When CsCl-type RbI (Pm-3m) is calculated with LDA, the computed band gap is 3.45 eV. In experiments on RbI (rocksalt, Fm-3m), the band gap is 6.0 eV (80 K, direct, Γ15(3/2)-Γ1 interband threshold, optical absorption). We ran r2SCAN+U on LiO5V4 (Pm) and found that its computed band gap is 0.00 eV. When hawleyite (CdS) (biaxial ε∥ = +1%, (111) plane) is calculated with PBE0, the computed band gap is 2.78 eV. Experiment gives unstrained CdS (sphalerite, F-43m) a band gap of 2.42 eV (298 K). We ran DD-r2SCANH on Cl2K4S3 (Pnma) and found that its computed band gap is 4.00 eV. When Ca3Ga2O8Ti (Pc) is calculated with HSE06, the computed band gap is 3.23 eV. When O6Pb2SnTi (P4/mmm) (P4/mmm site ordering, fraction of unlike pairs = 67%) is calculated with PBE, the computed band gap is 2.19 eV. We ran LDA on rock-salt BaS (pressure: 1.5 GPa) and found that its computed band gap is 1.84 eV. In experiments on BaS (Fm-3m) at ambient pressure, the band gap is 4.0 eV. We ran HSE06@PBE on alpha-Mg3Sb2 and found that its computed band gap is 0.65 eV. Measurements on Mg3Sb2 (P-3m1) find a band gap of 0.8 eV. We ran HSE06 on AsIn3S4Zn (P1) and found that its computed band gap is 2.14 eV. We ran HSE06 on α-NaAlO2 (R-3m) and found that its computed band gap is 6.86 eV. When BClH4K2 (P-4m2) is calculated with HSE06, the computed band gap is 7.06 eV. When Cs2Se2 (Immm) is calculated with HSE06, the computed band gap is 2.26 eV. When GeSiC2 (P-4m2) is calculated with GW (G0W0@PBEsol), the computed band gap is 2.24 eV. When LiN3 (C2/m) is calculated with DD-r2SCANH, the computed band gap is 6.86 eV. We ran HSE06 on CsLiMgSn (Pmn2_1) and found that its computed band gap is 0.49 eV. We ran HSE06 on Cs2TiO2F2 (Cm) and found that its computed band gap is 4.28 eV.